KOsOBr4, 2D sheet by r²SCAN+rVV10 -> work function 6.59 eV
indium zirconium nitride InZr4N3 (P63/mmc) by DFT-r2SCAN -> unscreened plasma energy of free electrons 2.47 eV, lowest plasmon 14.56 eV, plasmonic quality −ε1/ε2 at 633 nm 0.17, sunlight absorbed by an opaque piece 37 %, daylight through a 10 nm film 20 %, width of hyperbolic range 0.00 eV
YAgZn10 intermetallic (Pmmm) by DFT-r2SCAN -> states at the Fermi level 0.28 per eV per atom
Na2ZnGe (Cmcm), electrons by r²SCAN + SOC (remark: The undoped crystal's own electrons and holes change the coefficient by 10 μV/K or more up to 10²⁰ per cm³ at 300 K, up to 10²⁰ at 600 K and up to 10²⁰ at 900 K, and the second set's often at heavier doping and lower temperature too. Those values hang on the overlap, and on giving electrons and holes the same relaxation time. r2SCAN can close a real gap. HSE06 gives these bands no gap) -> highest power factor over relaxation time (with a coefficient of at least 100 microvolt per K, 900 K) 34 ×10¹⁰ W/(m K² s)
CuAl3PN5 (P21), (301) face by DFT-r2SCAN -> surface energy 1.94 J/m2
zirconium aluminum nitride Zr5Al3N (P63/mcm) by DFT-r2SCAN -> volume 18.4 Å³/atom
sodium lithium strontium bromide NaLiSrBr4 (Cm) by DFT-HSE06 -> volume 32.5 Å³/atom
C12H13NO2 (P21) by r²SCAN+rVV10 -> shear modulus 5.2 GPa, Young's modulus 13.2 GPa, Poisson ratio 0.28, density 1.35 g/cm³, hydrostatic bulk modulus 9.7 GPa, universal anisotropy index 0.49
ZrPtAg intermetallic (I4mm) by DFT-r2SCAN -> lowest optical phonon at the zone centre (negative if imaginary) 111.7 cm⁻¹
YPdSn intermetallic (Pnma), v_Pd[0] defect, in the palladium-rich limit by DFT-r2SCAN -> unrelaxed formation energy 2.18 eV, change of net moment 0.0 μB
K2HgCl4·H2O (Pbam), (001) face, terminated by 2 H over 2 Cl, from the bulk band edges by DFT-HSE06 -> surface electron affinity 3.48 eV
La6Bi3SbAs2 (C2/m) by r²SCAN+rVV10 -> states at Fermi level with spin-orbit coupling 0.14 per eV per atom
Fr5Br2I3 (C2/m), (110) surface, 20.3 Å film by DFT-HSE06 -> mean distance to the nearest neighbour 3.708 Å, distance between the film's outermost nuclei 19.65 Å, shortest distance between two atoms 3.415 Å
rubidium strontium uranium chloride RbSrUCl6 (P-31c) by DFT-HSE06 -> calculated least direct gap 3.30 eV
ordered InP0.25As0.75 (Amm2) by rSCAN -> formation energy -0.38 eV/atom
potassium zirconium fluoride KZr2F8 (C2/m) by DFT-r2SCAN -> states at the Fermi level per eV per atom of its element (Zr 4d) 1.23, states at the Fermi level per eV per atom of its element (F 2p) 0.036